According to PBEsol, Al2InP2N (space group P3m1) has a cell volume V of 111.3 Å³, a number of atoms in the cell of 6 and a volume per atom of 18.56 Å³.

According to PBEsol, bcc Au has a cell volume V (2 atoms) of 34.12 Å³ and a volume per atom of 17.06 Å³.

At the r²SCAN level, AlFeLa2O6 (space group C2/m) shows a cell volume V (20 atoms) of 230.5 Å³.

According to r²SCAN, NaH (space group P6_3/mmc) has a cell volume V (8 atoms) of 109.9 Å³.

At the HSE06 level, CdHg3Zn4Se8 (space group P3m1) shows a cell volume V of 418.9 Å³ and a number of formula units Z of 1.

At the HSE06 level, AlGaO3 (space group R-3) shows a cell volume V (hexagonal axes, Z = 6) of 271.2 Å³ and a volume per atom of 9.040 Å³.

According to r2SCAN+rVV10, stannite Ag2CdGeSe4 (space group I-42m) has a cell volume V of 415.8 Å³ and a number of formula units Z of 2.

According to PBEsol, CdSnS2 (space group P3m1) has a cell volume V of 224.4 Å³ and a number of formula units Z of 2.

According to r²SCAN, Cu2TlKBrCl3 (space group P1) has a cell volume V of 222.5 Å³ and a number of formula units Z of 1.

At the r²SCAN level, Cu3Pd2La (space group P6/mmm) shows a cell volume V of 99.78 Å³ and a number of formula units Z of 1.

According to PBEsol, ordered Co2Si0.5Ge0.5 (space group Imma) has a cell volume V of 274.2 Å³ and a number of atoms in the cell of 24.

According to r2SCAN+rVV10, Zr4N (space group Cmmm) has a cell volume V (Z = 2) of 194.4 Å³.

According to PBEsol, Ca2Cd6SiGe (space group P4mm) has a cell volume V of 229.8 Å³, a number of formula units Z of 1 and a volume per atom of 22.98 Å³.

According to PBE+D3, LiAsF6 (space group R-3) has a cell volume V (hexagonal axes) of 287.0 Å³, a number of formula units Z of 3 and a volume per atom of 11.96 Å³.

According to PBEsol, Li2CN2 (space group R-3m) has a cell volume V (hexagonal axes, Z = 3) of 157.8 Å³.

According to LDA, HSbTe2 (space group C2/m) has a cell volume V of 408.8 Å³, a number of formula units Z of 4 and a volume per atom of 25.55 Å³.

According to r2SCAN+rVV10, Li3NaN (space group P3m1) has a cell volume V (10 atoms) of 159.7 Å³.

At the RPBE+D3 level, GaInSe2 (space group P6_3mc) shows a cell volume V of 222.3 Å³ and a number of formula units Z of 2.

According to r²SCAN, Hf3ZrRu4 (space group Pmmm) has a cell volume V of 135.6 Å³ and a number of atoms in the cell of 8.

According to r²SCAN, IrRh3K4O8 (space group R-3m) has a cell volume V (hexagonal axes) of 607.2 Å³ and a number of atoms in the cell of 48.

According to r2SCAN+rVV10, LaB2C2 (space group P4/mbm) has a cell volume V (10 atoms) of 115.4 Å³ and a volume per atom of 11.54 Å³.

At the GFN1-xTB (tight binding) level, PdCo3Si4 (space group R3) shows a cell volume V (hexagonal axes, 24 atoms) of 294.8 Å³.

According to PBEsol, CoFe3Li4O8 (space group R-3m) has a cell volume V (hexagonal axes) of 414.7 Å³, a number of atoms in the cell of 48 and a volume per atom of 8.640 Å³.

According to EAM (force field), CuCo3 (space group P4/mmm) has a cell volume V (4 atoms) of 45.26 Å³ and a volume per atom of 11.31 Å³.

At the r²SCAN level, Cs2RbPa2O7 (space group I4/mmm) shows a cell volume V of 465.1 Å³, a number of atoms in the cell of 24 and a volume per atom of 19.38 Å³.

At the r2SCAN+rVV10 level, TlLiO2 (space group I4_1/amd) shows a cell volume V of 188.0 Å³ and a number of formula units Z of 4.

According to r²SCAN, Ca2IrBiO6 (space group R-3) has a cell volume V (hexagonal axes, 30 atoms) of 402.5 Å³.

At the HSE06 level, Sn2CuTi6 (space group P-62m) shows a cell volume V (9 atoms) of 157.5 Å³ and a volume per atom of 17.50 Å³.

At the HSE12s level, ordered ZrTaSi0.5Ge0.5 (space group Cmcm) shows a cell volume V of 439.1 Å³, a number of atoms in the cell of 24 and a volume per atom of 18.30 Å³.

At the PBEsol level, TiSeTe (space group F-43m) shows a cell volume V (Z = 16) of 1153 Å³.

At the r²SCAN level, Mg4PtCu (space group I422) shows a cell volume V (12 atoms) of 216.7 Å³ and a volume per atom of 18.06 Å³.

At the r2SCAN+D3(BJ) level, GaInS3 (space group R3m) shows a cell volume V (hexagonal axes, Z = 3) of 307.5 Å³ and a volume per atom of 20.50 Å³.